DFT results

We ran r²SCAN+rVV10 on ThAgKCl$_6$ in P$\bar{3}$1c and found that its mean Bader atomic volume of potassium is 21.4 Å^3, its mean Bader atomic volume of silver is 19.4 Å^3, its mean Bader atomic volume of thorium is 20.1 Å^3 and its mean Bader atomic volume of chlorine is 35.2 Å^3.
When α-magnesium hydride in P4$_2$/mnm is calculated with r2SCAN, the elastic modulus c$_{11}$ is 76.7 GPa, the elastic modulus c$_{12}$ is 37.9 GPa, the elastic modulus c$_{13}$ is 29.0 GPa, the elastic modulus c$_{33}$ is 141 GPa, the elastic modulus c$_{44}$ is 40.4 GPa and the elastic modulus c$_{66}$ is 55.1 GPa.
We ran r²SCAN+rVV10 on Np$_3$Rb$_4$SbTe$_8$ in R$\bar{3}$m and found that its mean Bader atomic volume of rubidium is 30.0 Å^3, its mean Bader atomic volume of neptunium is 24.2 Å^3, its mean Bader atomic volume of antimony is 26.1 Å^3 and its mean Bader atomic volume of tellurium is 49.5 Å^3.
We ran r²SCAN+rVV10 with HSE06 band edges on tetragonal AgYTe$_2$ (001) deposited on cubic C (100) and found that its E$_v$(AgYTe$_2$) - E$_v$(C) is 0.56 eV and its E$_c$(AgYTe$_2$) - E$_c$(C) is -3.31 eV.
We ran r²SCAN with HSE06 band edges on nitrogen substituting for oxygen in ZrZnBi$_2$O$_6$ in R3 (9b site (0.1, 0.73, 0.28)) and found that its zero-phonon energy for electron capture at a centre of charge 0 is 2.83 eV, its relaxation energy for electron capture in charge state 0 is 0.87 eV, its average vibrational quantum for electron capture by a centre of charge 0 is 45 meV, its lower bound on the electron–phonon coupling strength (Huang–Rhys S) for electron capture at defect charge 0 is 19.2, its classical electron capture barrier ΔE$_b$ (initial charge 0) is 1.11 eV and its luminescence band maximum for radiative capture of an electron by the defect with charge 0 is 1.96 eV.
When PdIrY$_2$ in Fm$\bar{3}$m is calculated with r2SCAN (remark: metallic, and in good metals electrons carry most of the heat), the B/G is 2.87, the longitudinal sound velocity is 4.24 km/s, the v$_t$ is 2.07 km/s, the mean sound velocity v$_m$ is 2.32 km/s, the θ$_D$ is 253 K and the κ$_{min}$ is 0.62 W/mK.
We ran r2SCAN on Y$_{15}$CaO$_{24}$ in C2 and found that its G is 57.6 GPa, its Young modulus is 152 GPa, its Poisson coefficient is 0.32, its ρ is 4.87 g/cm³, its B is 143 GPa and its elastic anisotropy index Aᵁ is 0.20.
We ran Slack's formula on r²SCAN's elastic constants on beryllium hydride (BeH$_2$) in I$\bar{4}$2d and found that its Slack-model lattice thermal conductivity κ$_L$ at 300 K is 19.6 W/mK.
We ran MACE-MPA-0 (machine-learned potential) on MoSi2-type AlAu$_2$ (-0.5% equibiaxial strain in (001)) and found that its lowest zone-centre optic mode frequency (negative when imaginary) is 83.36 cm^-1.
We ran r2SCAN on InCoV$_4$CaSi in Pmma (spin polarization neglected) and found that its average volume per atom is 16.4 Å³/atom.
We ran r²SCAN+rVV10 on CoV$_2$BaO$_8$ in P$\bar{3}$ and found that its highest spin moment of any atom is 3.276 μ_B.
When conduction electrons in ZrLa$_2$S$_5$ in Pnma is calculated with r²SCAN+SOC, the peak τ-scaled power factor σS²/τ at 300 K is 3.8 ×10¹⁰ W/(m K² s), the peak τ-scaled power factor σS²/τ at 600 K is 10 ×10¹⁰ W/(m K² s) and the peak τ-scaled power factor σS²/τ at 900 K is 16 ×10¹⁰ W/(m K² s).
We ran HSE06 on Ag5GaCl8 in I-4 and found that its calculated VBM–CBM gap is 3.03 eV.
When Ca2(O2)F5 in Cmmm is calculated with r2SCAN, the density of states effective mass for electrons is 9.1 m₀, the effective conduction band density of states (300 K) is 6.9e+20 cm⁻³, the E$_{CBM}$(opposite spin) − E$_{CBM}$ is 0.97 eV, the effective hole mass is 12 m₀, the hole DOS mass m$_{dh}$ is 14 m₀ and the N$_v$ at 300 K is 1.3e+21 cm⁻³.
When N on Ge's site in half-Heusler TiPtGe in F-43m is calculated with HSE06, the (0/+) donor level above the valence band is 0.14 eV, the (0/+) donor level below the conduction band is 1.49 eV, the (-/0) acceptor level above the valence band is 0.67 eV, the (-/0) acceptor level below the conduction band is 0.96 eV, the (2-/-) double acceptor level above the valence band is 0.77 eV and the (2-/-) double acceptor level below the conduction band is 0.86 eV.
When platinum substituting for rhodium (4-fold site) in Rh$_6$YSi$_4$ in P$\bar{6}$m2 (1/18 substitution) is calculated with optB86b-vdW (remark: doubtful: it includes the strain energy of another functional's geometry), the substitution energy E$_{sub}$ is -0.10 eV.
When Al$_2$Rb$_4$S$_5$ in Pna2$_1$ is calculated with r²SCAN and r²SCAN+rVV10, the maximum polar-mode LO frequency ω$_{LO}$ is 519 cm^-1.
We ran r²SCAN+rVV10 shifted to the HSE06 gap on CrPSe3 in P21/m and found that its calculated absorption threshold measured from the band-gap energy is 0.15 eV, its direct optical absorption onset E$_{onset}$ at 10 μm⁻¹ is 1.53 eV, its α$_{dir}$(589 nm) is 29 per μm and its ideal solar cell efficiency η (thickness L = 0.5 μm, direct absorption) is 25.9 %.
When K₂PbSnTe₄ in I4̄2m is calculated with r²SCAN+rVV10, the calculated VBM–CBM gap is 0.59 eV.
When Li$_4$BaSb$_2$ in R$\bar{3}$m is calculated with r2SCAN, the hole effective mass (harmonic mean over directions) is 0.361 m₀.
We ran r2SCAN on Cu$_2$Pt$_9$W in P4/mmm and found that its R at λ = 450 nm is 64 %, its R at λ = 550 nm is 69 %, its R at λ = 633 nm is 72 % and its R at λ = 650 nm is 72 %.
We ran r2SCAN on GaAuPdHf in F$\bar{4}$3m and found that its mean Bader atomic volume of hafnium is 13.0 Å^3, its mean Bader atomic volume of palladium is 19.0 Å^3, its mean Bader atomic volume of gold is 21.6 Å^3 and its mean Bader atomic volume of gallium is 14.4 Å^3.
We ran PBEsol on CoCsS$_2$ in Immm (ε = -3.6% along [001], all other strain components zero) (remark: without LO-TO splitting) and found that its maximum zone-center phonon frequency (no LO-TO splitting) is 427 cm^-1.
When amorphous Mn$_{60}$B$_{31}$P$_9$ is calculated with r2SCAN (remark: a learned potential made the glass), the mass density is 5.85 g/cm³.
We ran r2SCAN on AlMn$_2$ in Cmcm and found that its DOS at the Fermi level is 0.68 per eV per atom.
We ran r²SCAN+rVV10 on USr$_2$Tl$_3$S$_6$ in C2/m and found that its elastic modulus c$_{44}$ is 23.3 GPa, its elastic modulus c$_{55}$ is 25.6 GPa, its elastic modulus c$_{66}$ is 22.6 GPa, its elastic modulus c$_{15}$ is -7.9 GPa, its elastic modulus c$_{25}$ is 8.6 GPa and its elastic modulus c$_{35}$ is 1.2 GPa.
We ran r2SCAN on Ir$_3$Fe in I$\bar{4}$3m and found that its formation energy per atom is -0.03 eV atom⁻¹.
We ran OFR2 on Co$_3$Cr in Pm$\bar{3}$m (remark: doubtful: the cell isn't fully relaxed) and found that its density of states within about 0.4 eV of the Fermi energy is 1.339 states/eV per atom and its highest spin moment of any atom is 1.547 μ_B.
When Si on Ga's site in GaAlSb2 in R3m is calculated with HSE06, the (0/+) donor level above the valence band is 1.05 eV and the (0/+) donor level below the conduction band is 0.00 eV.
When trigonal Si$_3$N$_4$ (10$\bar{1}$0) deposited on tetragonal Ca$_4$Sb$_2$O (001) is calculated with r²SCAN+rVV10, the W$_{sep}$ is 1.76 J m⁻², the shortest nearest-neighbour distance across the interface is 2.27 angstrom and the interface dipole is 0.286 eV.
We ran r²SCAN+U on CoCuNaO$_4$ in P2/m and found that its ε$_2$^inter(3 eV) is 3.1 and its ε$_2$^inter(5 eV) is 5.5.
We ran r²SCAN+rVV10 on amorphous (HfO$_2$)$_{0.533}$(TiO$_2$)$_{0.244}$(La$_2$O$_3$)$_{0.111}$(BaO)$_{0.111}$ (remark: a learned potential made the glass) and found that its mass density is 7.02 g/cm³.